Simulation summary

r2SCAN meta-GGA run on YBiO₂Se (P2₁/m, no. 11) finished: C44 = 52.8 GPa, C55 = 42.5 GPa, C66 = 15.1 GPa, C15 = -7.5 GPa, C25 = -8.6 GPa, C35 = -10.4 GPa
r2SCAN+U run on Cu₂Mn₃Ti(PO₄)₆ (P1, no. 1) finished: C24 = -12.3 GPa, C25 = -8.2 GPa, C26 = 15.9 GPa, C34 = -10.9 GPa, C35 = 4.5 GPa, C36 = -3.1 GPa
r2SCAN meta-GGA run on HfZr2NiCu2Al3 (Amm2) finished: C11 = 195 GPa, C12 = 112 GPa, C13 = 109 GPa, C22 = 231 GPa, C23 = 82.6 GPa, C33 = 231 GPa
r2SCAN+rVV10 run on C₈H₉NO₅S (P1̄, no. 2) finished: C11 = 17.4 GPa, C12 = 8.6 GPa, C13 = 9.4 GPa, C22 = 27.8 GPa, C23 = 14.8 GPa, C33 = 36.5 GPa
r2SCAN+U run on CoF₂ (cobalt(II) fluoride) (Pbcn, no. 60) finished: C11 = 112 GPa, C12 = 93.6 GPa, C13 = 86.0 GPa, C22 = 159 GPa, C23 = 90.9 GPa, C33 = 175 GPa
r2SCAN+rVV10 run on 1,4-dichlorobenzene (C₆H₄Cl₂) (P2₁/c, no. 14) finished: C11 = 15.4 GPa, C12 = 7.2 GPa, C13 = 7.1 GPa, C22 = 17.6 GPa, C23 = 7.0 GPa, C33 = 25.6 GPa
r2SCAN meta-GGA run on V-Rh-Ga compound V₅Rh₆Ga (Immm, no. 71) finished: C44 = 135 GPa, C55 = 162 GPa, C66 = 124 GPa
r2SCAN meta-GGA run on lanthanum rhodium germanide LaRhGe (I4₁md, no. 109) finished: C11 = 140 GPa, C12 = 62.3 GPa, C13 = 93.7 GPa, C33 = 161 GPa, C44 = 17.4 GPa, C66 = 19.6 GPa
r2SCAN meta-GGA run on hcp aluminum (P6₃/mmc, no. 194) finished: C11 = 144 GPa, C12 = 69.0 GPa, C13 = 58.5 GPa, C33 = 141 GPa, C44 = 18.2 GPa
r2SCAN meta-GGA run on Ba2BiCu4O8 (Cmmm) finished: C11 = 264 GPa, C12 = 82.7 GPa, C13 = 103 GPa, C22 = 160 GPa, C23 = 60.9 GPa, C33 = 179 GPa
r2SCAN meta-GGA run on lithium zirconium fluoride Li₃Zr₄F₁₉ (P1̄, no. 2) finished: C24 = 11.8 GPa, C25 = -6.8 GPa, C26 = -2.2 GPa, C34 = 8.6 GPa, C35 = 6.6 GPa, C36 = -0.5 GPa
r2SCAN meta-GGA run on strontium lanthanum iridium oxide SrLa₂IrO₆ (P2₁/c, no. 14) finished: C46 = -2.4 GPa